First-principles data

PtCdF<sub>6</sub> in R-3 by DFT-r2SCAN -> band center of the strongest IR absorption 559 1/cm, intensity of the strongest infrared line 884 km/mol, sum of IR intensities 1707 km/mol, highest polar longitudinal optical phonon frequency 636 1/cm
skutterudite CoSb<sub>3</sub> by BEEF-vdW -> incompressibility 77 GPa; vs experiment: bulk modulus 84 GPa (skutterudite)
MnGdRbO<sub>3</sub> in Cmcm by DFT-HSE06 -> computed bandgap 2.7 eV
Ca<sub>2</sub>P<sub>2</sub>Se<sub>6</sub> in P2<sub>1</sub>/c, 300 K by DFT-r2SCAN -> κ<sub>L</sub> 0.92 W/(m·K), lattice thermal conductivity κ<sub>pure</sub> of isotopically pure material 0.92 W/(m·K), lattice thermal conductivity at a grain size of 100 nm 0.74 W/(m·K), lattice thermal diffusivity (D<sub>lat</sub>) 0.61 mm²/s, C<sub>V</sub>/V 1.50 MJ/(m³ K), anharmonic phonon linewidth as a percentage of phonon frequency (weighted by heat capacity) 3.1
C<sub>8</sub>H<sub>10</sub>ClNO<sub>3</sub> in P-1 by r2SCAN+rVV10 shifted to the HSE06 gap -> n(0) 1.79, optical permittivity ε<sub>opt</sub> 3.22, real refractive index (589 nm) 1.86, static electronic birefringence 0.509, Δn at 589 nm 0.613, Abbe number 14
CaAl2Te4 in P4/nbm, Mn on Al's site, site 2c at 0.75 0.25 0 by DFT-HSE06 -> (1-/0) acceptor level above the valence band 0.33 eV, (1-/0) acceptor level below the conduction band 1.65 eV
Ga<sub>2</sub>Ca<sub>2</sub>Se<sub>2</sub>S<sub>3</sub> in P-3m1 by DFT-HSE06 -> computed band gap energy E<sub>g</sub> of the free-standing monolayer 2.08 eV
Mg2RhIn2 in Ibam by DFT-r2SCAN -> Rh 4d partial density of states at the Fermi level per eV per Rh atom 0.48, In 5s partial density of states at the Fermi level per eV per In atom 0.10, In 5p partial density of states at the Fermi level per eV per In atom 0.61
TiSn(PO4)2 in P21/m, at 600 K by DFT-r2SCAN -> 50% thermal conductivity accumulation frequency 65 1/cm, 90% thermal conductivity accumulation frequency 388 1/cm
GaBiCa<sub>2</sub>O<sub>6</sub> in P2<sub>1</sub>/c by DFT-r2SCAN (remark: without LO-TO splitting) -> highest phonon wavenumber at q = 0 (without LO–TO splitting) 674 1/cm
BaMnS<sub>2</sub>O<sub>8</sub> in C2/m by r2SCAN+U -> energy above the convex hull 19 meV/atom, density 3.64 g/cm3
Sr<sub>3</sub>BaCl<sub>4</sub>F<sub>4</sub> in I4mm by DFT-HSE06 (remark: without LO-TO splitting) -> highest phonon wavenumber at q = 0 (without LO–TO splitting) 264 1/cm
SiTe in R-3m by r2SCAN+rVV10 -> barrier height for layer gliding 1.76 meV Å⁻², energy barrier for interlayer sliding at the more resistant gap if two exist 68.71 meV Å⁻²
LaRb<sub>5</sub>O<sub>4</sub> in Pmmn by r2SCAN+rVV10 -> energy separation ΔE to the next valence band 0.00 eV
CuIrBa<sub>2</sub> in R3m by r2SCAN+rVV10 -> incompressibility 25 GPa
BN on SnS2 by r2SCAN+rVV10 with HSE06 band edges -> conduction band offset of BN with respect to SnS<sub>2</sub> 3.86 eV
PdTh<sub>6</sub>Sb<sub>2</sub> in P-62m by r2SCAN+rVV10 -> imaginary part of the dielectric constant due to interband transitions at 3 eV 9.8, imaginary part of the dielectric constant due to interband transitions at 5 eV 9.4
SnIrSe in P2<sub>1</sub>/c by DFT-PBEsol -> computed bandgap 0.5 eV
Sn<sub>3</sub>YLa<sub>5</sub> in P6<sub>3</sub>/mcm by DFT-r2SCAN -> Sn 5s orbital occupancy per atom 1.3, centre of gravity of the occupied Sn 5s states with respect to the Fermi energy -7.11 eV, Sn 5p orbital occupancy per atom 2.9, centre of gravity of the occupied Sn 5p states with respect to the Fermi energy -1.85 eV
Cu<sub>2</sub>PtNb in P4/mmm by DFT-HSE06 -> formation energy per atom 0.0 eV/atom
ZnPrSbO in P4/nmm, 600 K by DFT-r2SCAN -> median free path of the heat carriers 4.9 nm, κ-weighted median phonon speed 2.0 km s⁻¹, median τ of heat-carrying phonons 2.8 ps
CaSrSiO<sub>4</sub> in P2<sub>1</sub>/m, neutral interstitial Li (Li<sub>i</sub>), 28-atom host supercell by DFT-HSE06 -> computed widest band gap in the vicinity of the Fermi level 6.000 eV, computed gap between the highest occupied and lowest unoccupied levels 0.000 eV
HfTe<sub>5</sub> in Cm, nanosheet, number of layers: 1 by DFT (LDA) -> cleavage energy 0.2 J m-2
Na<sub>4</sub>B<sub>2</sub>O<sub>5</sub> in C2/c, n-type carriers by HSE06 with spin–orbit coupling -> thermoelectric power (TEP) at 600 K with doping of 1e+18 per cubic centimetre -502 uV/K, thermoelectric power (TEP) at 600 K with doping of 1e+19 per cubic centimetre -306 uV/K, thermoelectric power (TEP) at 600 K with doping of 1e+20 per cubic centimetre -130 uV/K
Nb<sub>2</sub>Ta<sub>5</sub>Ti in I4/mmm by DFT-r2SCAN -> wavelength at the reflectance minimum 550 nm, dip reflectance 39 %
YTlSeS in P6<sub>3</sub>mc by r2SCAN+rVV10 -> conduction-band density-of-states effective mass 1.0 m_0, CB effective density of states at 300 K 2.7e+19 cm⁻³, energy separation between the two lowest conduction bands 0.15 eV, hole effective mass m<sub>h</sub>* 0.35 m_0, DOS effective mass m*<sub>DOS</sub> (holes) 0.38 m_0, N<sub>v</sub> at 300 K 5.8e+18 cm⁻³
NiPbAtO<sub>6</sub> in P312 by DFT-HSE06 -> maximum magnitude of the atomic-sphere moment μ(Ni) 1.72 Bohr magnetons, maximum magnitude of the atomic-sphere moment μ(O) 0.14 Bohr magnetons
CdHg<sub>4</sub>S<sub>5</sub> in P3m1 by DFT-HSE06 -> computed direct band gap 0.66 eV, computed band gap including spin-orbit coupling 0.63 eV, computed lowest direct energy gap with spin–orbit effects 0.63 eV
MnU in I2<sub>1</sub>3 by r2SCAN, quasi-harmonic to first order -> direction-averaged linear expansion coefficient α<sub>L</sub>(300 K) computed with the r2SCAN functional 13.92 ×10⁻⁶ K⁻¹, mean α<sub>L</sub> (r²SCAN, 300–1000 K) 13.9 ×10⁻⁶ K⁻¹, Grüneisen γ (300 K, r²SCAN) 1.19, constant-volume thermal pressure coefficient at 300 K from the r2SCAN functional 2.84 MPa/K
C<sub>8</sub>H<sub>21</sub>O<sub>4</sub>PS in P-1 by r2SCAN+rVV10 -> CBM effective mass 2.90 m_0
cotunnite-type CaH2 in Pnma, interstitial Li, in the growth that favours it most by r2SCAN with HSE06 band edges -> formation energy (charge +1, Fermi level at VBM) -1.56 eV, formation energy (charge 0, Fermi level at VBM) 2.41 eV
AuHgF<sub>5</sub> in P-1 by DFT-HSE06 -> computed direct band gap 3.79 eV, computed band gap including spin-orbit coupling 3.07 eV, computed lowest direct energy gap with spin–orbit effects 3.59 eV